Simulation summary

TlInICl (R3m) / r2SCAN+rVV10 / magnitude of the Cl quadrupole coupling constant 0.254 MHz / max. NQR freq. (Cl) 0.127 MHz
Ga1 La1 Pt2 (Pnma) / r2SCAN / magnitude of the Ga quadrupole coupling constant 19.3 MHz / max. NQR freq. (Ga) 10.9 MHz
Br2 F10 Ge1 (P2_1/c) / r2SCAN+rVV10 / magnitude of the Br quadrupole coupling constant 1179 MHz / max. NQR freq. (Br) 591 MHz
potassium disulfate (C2/c) / r2SCAN / magnitude of the S quadrupole coupling constant 13.3 MHz / max. NQR freq. (S) 6.65 MHz
Cl2 Cs1 F1 (P4/mmm) / r2SCAN+rVV10 / magnitude of the Cl quadrupole coupling constant 100 MHz / max. NQR freq. (Cl) 50.0 MHz / V_zz at the F nucleus 8.66 ×10²¹ V/m² / (V_xx − V_yy)/V_zz at the F site 0.00
Cr2 Ge1 N1 (Cmcm) / r2SCAN / magnitude of the Ge quadrupole coupling constant 74.9 MHz / max. NQR freq. (Ge) 12.4 MHz / V_zz at the N nucleus 0.46 ×10²¹ V/m² / (V_xx − V_yy)/V_zz at the N site 0.79 / magnitude of the N quadrupole coupling constant 0.228 MHz / max. NQR freq. (N) 0.215 MHz
C12H12N2S2 (P2_1/c) / r2SCAN+rVV10 / magnitude of the S quadrupole coupling constant 36.9 MHz / max. NQR freq. (S) 20.5 MHz
Mn2 Na3 Se6 Ta1 (C2/m) / r2SCAN / magnitude of the Ta quadrupole coupling constant 102 MHz / max. NQR freq. (Ta) 21.6 MHz
CaLaIrGe2 (C2/m) / r2SCAN / magnitude of the La quadrupole coupling constant 45.4 MHz / max. NQR freq. (La) 9.52 MHz
Br6 Cr1 In1 K2 (P2_1/c) / r2SCAN+U+rVV10 / magnitude of the In quadrupole coupling constant 25.1 MHz / max. NQR freq. (In) 4.15 MHz / V_zz at the Cr nucleus -0.41 ×10²¹ V/m² / (V_xx − V_yy)/V_zz at the Cr site 0.45 / magnitude of the Cr quadrupole coupling constant 1.49 MHz / max. NQR freq. (Cr) 0.768 MHz
Co1 O6 Sr2 Zr1 (Fm-3m) / r2SCAN+U / magnitude of the Co quadrupole coupling constant 146 MHz / max. NQR freq. (Co) 31.2 MHz / V_zz at the Zr nucleus -0.061 ×10²¹ V/m² / (V_xx − V_yy)/V_zz at the Zr site 0.17 / magnitude of the Zr quadrupole coupling constant 0.259 MHz / max. NQR freq. (Zr) 0.077 MHz
Co1 Li1 Mn1 O4 (Imma) / r2SCAN+U / magnitude of the Co quadrupole coupling constant 19.6 MHz / max. NQR freq. (Co) 4.19 MHz / V_zz at the Mn nucleus -3.18 ×10²¹ V/m² / (V_xx − V_yy)/V_zz at the Mn site 0.45 / magnitude of the Mn quadrupole coupling constant 25.4 MHz / max. NQR freq. (Mn) 7.34 MHz
Ba2 Cu3 Pd1 Sb4 (P-4m2) / r2SCAN / magnitude of the Pd quadrupole coupling constant 16.5 MHz / max. NQR freq. (Pd) 4.94 MHz
Ir2 Mg2 Zn1 (P4/mbm) / r2SCAN / magnitude of the Zn quadrupole coupling constant 37.4 MHz / max. NQR freq. (Zn) 11.2 MHz
C21H14F2OS (P2_1) / r2SCAN+rVV10 / magnitude of the S quadrupole coupling constant 44.8 MHz / max. NQR freq. (S) 24.0 MHz
Au1 Hf2 N1 Ti1 (P4/mmm) / r2SCAN / magnitude of the Ti quadrupole coupling constant 48.3 MHz / max. NQR freq. (Ti) 10.3 MHz / V_zz at the N nucleus -0.97 ×10²¹ V/m² / (V_xx − V_yy)/V_zz at the N site 0.05 / magnitude of the N quadrupole coupling constant 0.478 MHz / max. NQR freq. (N) 0.365 MHz